Simulation summary

HSE06 hybrid DFT run on AlZnCu4 in C2/m, No. 12 finished: formation enthalpy = -0.1 eV atom⁻¹